Compound & Symmetry & Theory & Result \\
\hline
Sr$_{2}$YMnO$_{5}$ & C2/m, monoclinic & r²SCAN+U & unit-cell volume 765.7 Å³; number of atoms in the cell 54 \\
CsRbSn$_{2}$O$_{3}$ & R$\bar{3}$m, rhombohedral & MACE-MPA-0 (machine-learned potential) & unit-cell volume (hexagonal axes) 585.6 Å³; number of atoms in the cell 21 \\
Sm$_{2}$CoCrO$_{6}$ & P2$_{1}$/c, monoclinic & r2SCAN & unit-cell volume (Z = 2) 219.4 Å³ \\
HfNbN & Cmmm, orthorhombic & r²SCAN-L & unit-cell volume (Z = 4) 174.1 Å³; volume per atom 14.51 Å³ \\